{"compound": "trigonal GdPtSbO₆", "space_group": "P312, trigonal", "method": "r2SCAN", "gadolinium site moment [μ_B]": 6.87}
{"compound": "monoclinic Rb₂MnPu₂Se₆", "space_group": "C2/m, monoclinic", "method": "r²SCAN+rVV10", "manganese site moment [μ_B]": 4.29, "plutonium site moment [μ_B]": 4.34}
{"compound": "rhombohedral Co₃Ni₂", "space_group": "R-3m, rhombohedral", "method": "r2SCAN", "nickel site moment [μ_B]": 0.78}
{"compound": "monoclinic Sr₂AmTaO₆", "space_group": "P2₁/c, monoclinic", "method": "r2SCAN", "americium site moment [μ_B]": 5.36}
{"compound": "tetragonal Rb₂VI₂Cl₄", "space_group": "I4/mmm, tetragonal", "method": "r²SCAN+U+rVV10", "vanadium site moment [μ_B]": 1.02}
{"compound": "monoclinic Ba₈Au₂In", "space_group": "C2/m, monoclinic", "method": "r2SCAN", "indium site moment [μ_B]": 0.08}
{"compound": "monoclinic KFeCrS₃", "space_group": "P2₁/m, monoclinic", "method": "r2SCAN", "iron site moment [μ_B]": 3.19, "chromium site moment [μ_B]": -2.70}
{"compound": "tetragonal RhPt₃", "space_group": "P4/mmm, tetragonal", "method": "r2SCAN", "rhodium site moment [μ_B]": 1.08}
{"compound": "monoclinic CsMnICl₆", "space_group": "C2, monoclinic", "method": "r²SCAN+U+rVV10", "manganese site moment [μ_B]": 3.72, "iodine site moment [μ_B]": -0.30}
{"compound": "trigonal Pa₂NpO₆", "space_group": "P-3m1, trigonal", "method": "r²SCAN+U", "protactinium site moment [μ_B]": 0.42, "neptunium site moment [μ_B]": 3.43}
{"compound": "tetragonal Fe₅GaAl₂", "space_group": "I4/mmm, tetragonal", "method": "r2SCAN", "gallium site moment [μ_B]": -0.10, "aluminum site moment [μ_B]": -0.10}
{"compound": "rhombohedral CaMn₂PuO₆", "space_group": "R3, rhombohedral", "method": "r²SCAN+U", "plutonium site moment [μ_B]": 3.90}
{"compound": "Y2CrCoSi2C", "space_group": "Cm", "method": "r2SCAN", "chromium site moment [μ_B]": 1.24, "cobalt site moment [μ_B]": -0.43, "carbon site moment [μ_B]": -0.11}
{"compound": "monoclinic MnCoP₆", "space_group": "C2/m, monoclinic", "method": "r2SCAN", "manganese site moment [μ_B]": 2.08, "cobalt site moment [μ_B]": -0.14}
{"compound": "rhombohedral Bi₆GaO₁₂", "space_group": "R-3, rhombohedral", "method": "r2SCAN", "bismuth site moment [μ_B]": 0.03}
{"compound": "CsTiGeI6", "space_group": "C2", "method": "r²SCAN+U+rVV10", "titanium site moment [μ_B]": 0.96}
{"compound": "monoclinic NiPd₃Zn", "space_group": "C2/m, monoclinic", "method": "r2SCAN", "nickel site moment [μ_B]": 1.03}
{"compound": "rhombohedral Hf₃Fe₈Ir", "space_group": "R3m, rhombohedral", "method": "r2SCAN", "iridium site moment [μ_B]": 0.81}
{"compound": "rhombohedral Ta₃MnFe₈", "space_group": "R3m, rhombohedral", "method": "r2SCAN", "manganese site moment [μ_B]": 3.63}
{"compound": "monoclinic CaLa₂RuO₆", "space_group": "P2₁/c, monoclinic", "method": "r2SCAN", "ruthenium site moment [μ_B]": 1.17}
{"compound": "rhombohedral PbMo(BO₃)₂", "space_group": "R-3, rhombohedral", "method": "r²SCAN+U", "molybdenum site moment [μ_B]": 1.18}
{"compound": "tetragonal Co₂Ni", "space_group": "I4/mmm, tetragonal", "method": "r2SCAN", "cobalt site moment [μ_B]": 1.98, "nickel site moment [μ_B]": 0.77}
{"compound": "La2Ni9Si", "space_group": "Cmmm", "method": "r2SCAN", "lanthanum site moment [μ_B]": -0.03}
{"compound": "BaCo4Ge6", "space_group": "I-42m", "method": "r2SCAN", "cobalt site moment [μ_B]": 0.17}
{"compound": "monoclinic NH₄Ni(HCO₂)Cl₂", "space_group": "C2/c, monoclinic", "method": "r²SCAN+U+rVV10", "nickel site moment [μ_B]": 1.66, "chlorine site moment [μ_B]": 0.09}
{"compound": "tetragonal FeCoPt₂", "space_group": "P4/mmm, tetragonal", "method": "r2SCAN", "iron site moment [μ_B]": 3.37, "cobalt site moment [μ_B]": 2.12, "platinum site moment [μ_B]": 0.38}
{"compound": "cubic HfTaFeCo", "space_group": "F-43m, cubic", "method": "r2SCAN", "hafnium site moment [μ_B]": -0.18, "tantalum site moment [μ_B]": -0.22, "iron site moment [μ_B]": 1.45, "cobalt site moment [μ_B]": 1.43}
{"compound": "monoclinic Hg₃NpSe₂Cl₆", "space_group": "C2/m, monoclinic", "method": "r²SCAN+U", "neptunium site moment [μ_B]": 2.87}
{"compound": "GdFeO3-type BiMnO₃", "method": "r2SCAN", "manganese site moment [μ_B]": 3.43, "observed": "BiMnO3 (monoclinic perovskite, C2): ordered moment = 3.2 μB (for Mn, 20 K, neutron powder diffraction)"}
{"compound": "Am6WO12", "space_group": "R-3", "method": "r2SCAN", "americium site moment [μ_B]": 5.31, "tungsten site moment [μ_B]": 0.09}
{"compound": "orthorhombic AgCuSbO₄", "space_group": "Imma, orthorhombic", "method": "r²SCAN+U", "copper site moment [μ_B]": 0.67}
{"compound": "trigonal Sr₃Nb₂MoO₉", "space_group": "P-3m1, trigonal", "method": "r²SCAN+U", "niobium site moment [μ_B]": -0.16, "molybdenum site moment [μ_B]": 1.51}